Within DFT (r2SCAN), Mg14MnBi (space group Amm2) is found to have an E_hull of 62 meV per atom, a crystal binding energy relative to isolated atoms of 1.83 eV per atom, an electronic density of states at the Fermi level N(E_F) of 0.37 per eV per atom, an unrenormalized Sommerfeld coefficient γ_0 of 14.1 mJ/(mol K²), a density of 2.79 g/cc and a formation energy per atom including spin-orbit coupling of 0.016 eV per atom. CsKBiO3 (space group C2/c) was studied in DFT (r2SCAN), where its E_hull equals 69 meV per atom, its crystal binding energy relative to isolated atoms equals 3.42 eV per atom, its electronic density of states at the Fermi level N(E_F) equals 0.18 per eV per atom, its unrenormalized Sommerfeld coefficient γ_0 equals 2.58 mJ/(mol K²), its density equals 5.42 g/cc and its formation energy per atom including spin-orbit coupling equals -1.294 eV per atom. Within DFT (r2SCAN), LaIr2P (space group P6_222) is found to have an E_hull of 0.0 meV per atom, a crystal binding energy relative to isolated atoms of 6.49 eV per atom, an electronic density of states at the Fermi level N(E_F) of 0.25 per eV per atom, an unrenormalized Sommerfeld coefficient γ_0 of 2.36 mJ/(mol K²), a density of 12.23 g/cc and a formation energy per atom including spin-orbit coupling of -1.079 eV per atom. TiVCr (space group Amm2) was studied in DFT (r2SCAN), where its E_hull equals 83 meV per atom, its crystal binding energy relative to isolated atoms equals 4.21 eV per atom, its electronic density of states at the Fermi level N(E_F) equals 1.24 per eV per atom, its unrenormalized Sommerfeld coefficient γ_0 equals 8.79 mJ/(mol K²) and its density equals 5.93 g/cc.